Simulation summary

At the HSE06 + SOC level, free holes in SrPo (Fm-3m, cubic) shows a Seebeck coefficient at 600 K and a carrier concentration of 1e+18 cm⁻³ of 502 uV/K, a Seebeck coefficient at 600 K and a carrier concentration of 1e+19 cm⁻³ of 306 uV/K and a Seebeck coefficient at 600 K and a carrier concentration of 1e+20 cm⁻³ of 132 uV/K.
At the r2SCAN + SOC level, free holes in CaBi6O4(PO4)4 (P-1, triclinic) shows a Seebeck coefficient at 600 K and a carrier concentration of 1e+18 cm⁻³ of 771 uV/K, a Seebeck coefficient at 600 K and a carrier concentration of 1e+19 cm⁻³ of 572 uV/K, a Seebeck coefficient at 600 K and a carrier concentration of 1e+20 cm⁻³ of 374 uV/K and a Seebeck coefficient at 600 K and a carrier concentration of 1e+21 cm⁻³ of 176 uV/K.
According to HSE06 + SOC, free holes in sulvanite Cu3VS4 has a Seebeck coefficient at 600 K and a carrier concentration of 1e+18 cm⁻³ of 687 uV/K, a Seebeck coefficient at 600 K and a carrier concentration of 1e+19 cm⁻³ of 490 uV/K, a Seebeck coefficient at 600 K and a carrier concentration of 1e+20 cm⁻³ of 295 uV/K and a Seebeck coefficient at 600 K and a carrier concentration of 1e+21 cm⁻³ of 123 uV/K.
According to HSE06 + SOC, mobile electrons in SrYAgSe2S (Cmcm, orthorhombic) has a Seebeck coefficient at 600 K and a carrier concentration of 1e+18 cm⁻³ of -534 uV/K, a Seebeck coefficient at 600 K and a carrier concentration of 1e+19 cm⁻³ of -338 uV/K, a Seebeck coefficient at 600 K and a carrier concentration of 1e+20 cm⁻³ of -159 uV/K and a Seebeck coefficient at 600 K and a carrier concentration of 1e+21 cm⁻³ of -52 uV/K.
At the r2SCAN + SOC level, mobile electrons in Ba2CaB6O12 (R-3, rhombohedral) shows a Seebeck coefficient at 600 K and a carrier concentration of 1e+18 cm⁻³ of -513 uV/K, a Seebeck coefficient at 600 K and a carrier concentration of 1e+19 cm⁻³ of -317 uV/K and a Seebeck coefficient at 600 K and a carrier concentration of 1e+20 cm⁻³ of -139 uV/K.
According to HSE06 + SOC, mobile electrons in CsSH (I4/m, tetragonal) has a Seebeck coefficient at 600 K and a carrier concentration of 1e+18 cm⁻³ of -548 uV/K, a Seebeck coefficient at 600 K and a carrier concentration of 1e+19 cm⁻³ of -352 uV/K, a Seebeck coefficient at 600 K and a carrier concentration of 1e+20 cm⁻³ of -175 uV/K and a Seebeck coefficient at 600 K and a carrier concentration of 1e+21 cm⁻³ of -66 uV/K.
According to r2SCAN + SOC, mobile electrons in CdZnO2 (P-4m2, tetragonal) (remark: The undoped crystal's own electrons and holes change the coefficient by 10 μV/K or more up to 10¹⁸ per cm³ at 600 K and up to 10¹⁹ at 900 K, and the second set's often at heavier doping and lower temperature too. Those values hang on the gap, and on giving electrons and holes the same relaxation time. r2SCAN usually makes a gap too narrow. HSE06 gives these bands a gap of 1.44 eV) has a Seebeck coefficient at 600 K and a carrier concentration of 1e+18 cm⁻³ of -246 uV/K, a Seebeck coefficient at 600 K and a carrier concentration of 1e+19 cm⁻³ of -137 uV/K and a Seebeck coefficient at 600 K and a carrier concentration of 1e+20 cm⁻³ of -51 uV/K.
According to HSE06 + SOC, mobile electrons in Ba3SiS5 (I4/mcm, tetragonal) has a Seebeck coefficient at 600 K and a carrier concentration of 1e+18 cm⁻³ of -637 uV/K, a Seebeck coefficient at 600 K and a carrier concentration of 1e+19 cm⁻³ of -440 uV/K, a Seebeck coefficient at 600 K and a carrier concentration of 1e+20 cm⁻³ of -250 uV/K and a Seebeck coefficient at 600 K and a carrier concentration of 1e+21 cm⁻³ of -100 uV/K.
At the r2SCAN + SOC level, electrons in Ca3Al2O6 (I4/mmm) shows a Seebeck coefficient at 600 K and a carrier concentration of 1e+18 cm⁻³ of -630 uV/K, a Seebeck coefficient at 600 K and a carrier concentration of 1e+19 cm⁻³ of -434 uV/K, a Seebeck coefficient at 600 K and a carrier concentration of 1e+20 cm⁻³ of -247 uV/K and a Seebeck coefficient at 600 K and a carrier concentration of 1e+21 cm⁻³ of -85 uV/K.
According to r2SCAN + SOC, mobile electrons in BaCuScS3 (Cmcm, orthorhombic) (remark: The undoped crystal's own electrons and holes change the coefficient by 10 μV/K or more up to 10¹⁸ per cm³ at 900 K, and the second set's often at heavier doping and lower temperature too. Those values hang on the gap, and on giving electrons and holes the same relaxation time. r2SCAN usually makes a gap too narrow. HSE06 gives these bands a gap of 1.76 eV) has a Seebeck coefficient at 600 K and a carrier concentration of 1e+18 cm⁻³ of -562 uV/K, a Seebeck coefficient at 600 K and a carrier concentration of 1e+19 cm⁻³ of -365 uV/K, a Seebeck coefficient at 600 K and a carrier concentration of 1e+20 cm⁻³ of -180 uV/K and a Seebeck coefficient at 600 K and a carrier concentration of 1e+21 cm⁻³ of -57 uV/K.
At the HSE06 + SOC level, free holes in rock salt ScAs (Fm-3m, cubic) shows a Seebeck coefficient at 600 K and a carrier concentration of 1e+18 cm⁻³ of -10 uV/K, a Seebeck coefficient at 600 K and a carrier concentration of 1e+19 cm⁻³ of -10 uV/K, a Seebeck coefficient at 600 K and a carrier concentration of 1e+20 cm⁻³ of -9 uV/K and a Seebeck coefficient at 600 K and a carrier concentration of 1e+21 cm⁻³ of 2 uV/K.
At the r2SCAN + SOC level, electrons in Nb9VO25 (I-4) shows a Seebeck coefficient at 600 K and a carrier concentration of 1e+18 cm⁻³ of -637 uV/K, a Seebeck coefficient at 600 K and a carrier concentration of 1e+19 cm⁻³ of -439 uV/K, a Seebeck coefficient at 600 K and a carrier concentration of 1e+20 cm⁻³ of -239 uV/K and a Seebeck coefficient at 600 K and a carrier concentration of 1e+21 cm⁻³ of -63 uV/K.
According to HSE06 + SOC, free holes in WMoS4 (P-6m2, hexagonal) has a Seebeck coefficient at 600 K and a carrier concentration of 1e+18 cm⁻³ of 533 uV/K, a Seebeck coefficient at 600 K and a carrier concentration of 1e+19 cm⁻³ of 336 uV/K, a Seebeck coefficient at 600 K and a carrier concentration of 1e+20 cm⁻³ of 153 uV/K and a Seebeck coefficient at 600 K and a carrier concentration of 1e+21 cm⁻³ of 57 uV/K.
According to r2SCAN + SOC, free holes in CsTbS2 (R-3m, rhombohedral) has a Seebeck coefficient at 600 K and a carrier concentration of 1e+18 cm⁻³ of 668 uV/K, a Seebeck coefficient at 600 K and a carrier concentration of 1e+19 cm⁻³ of 471 uV/K, a Seebeck coefficient at 600 K and a carrier concentration of 1e+20 cm⁻³ of 283 uV/K and a Seebeck coefficient at 600 K and a carrier concentration of 1e+21 cm⁻³ of 142 uV/K.
At the r2SCAN + SOC level, free holes in T2-MgAl2C2 (P-3m1, trigonal) shows a Seebeck coefficient at 600 K and a carrier concentration of 1e+18 cm⁻³ of 669 uV/K, a Seebeck coefficient at 600 K and a carrier concentration of 1e+19 cm⁻³ of 471 uV/K, a Seebeck coefficient at 600 K and a carrier concentration of 1e+20 cm⁻³ of 273 uV/K and a Seebeck coefficient at 600 K and a carrier concentration of 1e+21 cm⁻³ of 90 uV/K.
According to HSE06 + SOC, free holes in alpha-CdP2 has a Seebeck coefficient at 600 K and a carrier concentration of 1e+18 cm⁻³ of 658 uV/K, a Seebeck coefficient at 600 K and a carrier concentration of 1e+19 cm⁻³ of 461 uV/K, a Seebeck coefficient at 600 K and a carrier concentration of 1e+20 cm⁻³ of 276 uV/K and a Seebeck coefficient at 600 K and a carrier concentration of 1e+21 cm⁻³ of 142 uV/K.
At the r2SCAN + SOC level, mobile electrons in BaSb2 (P21/m, monoclinic) (remark: The undoped crystal's own electrons and holes change the coefficient by 10 μV/K or more up to 10²⁰ per cm³ at 300 K, up to 10²⁰ at 600 K and up to 10²¹ at 900 K, and the second set's often at heavier doping and lower temperature too. Those values hang on the overlap, and on giving electrons and holes the same relaxation time. r2SCAN can close a real gap) shows a Seebeck coefficient at 600 K and a carrier concentration of 1e+18 cm⁻³ of -36 uV/K, a Seebeck coefficient at 600 K and a carrier concentration of 1e+19 cm⁻³ of -40 uV/K, a Seebeck coefficient at 600 K and a carrier concentration of 1e+20 cm⁻³ of -73 uV/K and a Seebeck coefficient at 600 K and a carrier concentration of 1e+21 cm⁻³ of -77 uV/K.
According to HSE06 + SOC, mobile electrons in CaZn2(PO4)2 (P-1, triclinic) has a Seebeck coefficient at 600 K and a carrier concentration of 1e+18 cm⁻³ of -499 uV/K, a Seebeck coefficient at 600 K and a carrier concentration of 1e+19 cm⁻³ of -303 uV/K and a Seebeck coefficient at 600 K and a carrier concentration of 1e+20 cm⁻³ of -128 uV/K.
At the r2SCAN + SOC level, free holes in Ca2Hf3O8 (C2/m, monoclinic) shows a Seebeck coefficient at 600 K and a carrier concentration of 1e+18 cm⁻³ of 802 uV/K, a Seebeck coefficient at 600 K and a carrier concentration of 1e+19 cm⁻³ of 604 uV/K, a Seebeck coefficient at 600 K and a carrier concentration of 1e+20 cm⁻³ of 405 uV/K and a Seebeck coefficient at 600 K and a carrier concentration of 1e+21 cm⁻³ of 206 uV/K.
According to r2SCAN + SOC, electrons in YAsTe (Pnma) (remark: The undoped crystal's own electrons and holes change the coefficient by 10 μV/K or more up to 10²⁰ per cm³ at 300 K, up to 10²⁰ at 600 K and up to 10²⁰ at 900 K, and the second set's often at heavier doping and lower temperature too. Those values hang on the overlap, and on giving electrons and holes the same relaxation time. r2SCAN can close a real gap. HSE06 gives these bands no gap) has a Seebeck coefficient at 600 K and a carrier concentration of 1e+18 cm⁻³ of -23 uV/K, a Seebeck coefficient at 600 K and a carrier concentration of 1e+19 cm⁻³ of -23 uV/K, a Seebeck coefficient at 600 K and a carrier concentration of 1e+20 cm⁻³ of -26 uV/K and a Seebeck coefficient at 600 K and a carrier concentration of 1e+21 cm⁻³ of -40 uV/K.
According to HSE06 + SOC, mobile electrons in HfZrGe2O8 (I-4m2, tetragonal) has a Seebeck coefficient at 600 K and a carrier concentration of 1e+18 cm⁻³ of -508 uV/K, a Seebeck coefficient at 600 K and a carrier concentration of 1e+19 cm⁻³ of -312 uV/K, a Seebeck coefficient at 600 K and a carrier concentration of 1e+20 cm⁻³ of -139 uV/K and a Seebeck coefficient at 600 K and a carrier concentration of 1e+21 cm⁻³ of -72 uV/K.
According to r2SCAN + SOC, mobile electrons in Yb2CdSb2 (Cmc21, orthorhombic) (remark: The undoped crystal's own electrons and holes change the coefficient by 10 μV/K or more up to 10²⁰ per cm³ at 300 K, up to 10²¹ at 600 K and up to 10²¹ at 900 K, and the second set's often at heavier doping and lower temperature too. Those values hang on the overlap, and on giving electrons and holes the same relaxation time. r2SCAN can close a real gap. HSE06 gives these bands no gap) has a Seebeck coefficient at 600 K and a carrier concentration of 1e+18 cm⁻³ of -74 uV/K, a Seebeck coefficient at 600 K and a carrier concentration of 1e+19 cm⁻³ of -74 uV/K, a Seebeck coefficient at 600 K and a carrier concentration of 1e+20 cm⁻³ of -73 uV/K and a Seebeck coefficient at 600 K and a carrier concentration of 1e+21 cm⁻³ of -60 uV/K.
At the HSE06 + SOC level, mobile electrons in 1T-HfSe2 shows a Seebeck coefficient at 600 K and a carrier concentration of 1e+18 cm⁻³ of -679 uV/K, a Seebeck coefficient at 600 K and a carrier concentration of 1e+19 cm⁻³ of -481 uV/K, a Seebeck coefficient at 600 K and a carrier concentration of 1e+20 cm⁻³ of -288 uV/K and a Seebeck coefficient at 600 K and a carrier concentration of 1e+21 cm⁻³ of -120 uV/K.
At the r2SCAN + SOC level, free holes in BaAu2SnS4 (C2221, orthorhombic) (remark: The undoped crystal's own electrons and holes change the coefficient by 10 μV/K or more up to 10¹⁸ per cm³ at 900 K, and the second set's often at heavier doping and lower temperature too. Those values hang on the gap, and on giving electrons and holes the same relaxation time. r2SCAN usually makes a gap too narrow. HSE06 gives these bands a gap of 1.40 eV) shows a Seebeck coefficient at 600 K and a carrier concentration of 1e+18 cm⁻³ of 509 uV/K, a Seebeck coefficient at 600 K and a carrier concentration of 1e+19 cm⁻³ of 314 uV/K, a Seebeck coefficient at 600 K and a carrier concentration of 1e+20 cm⁻³ of 138 uV/K and a Seebeck coefficient at 600 K and a carrier concentration of 1e+21 cm⁻³ of 28 uV/K.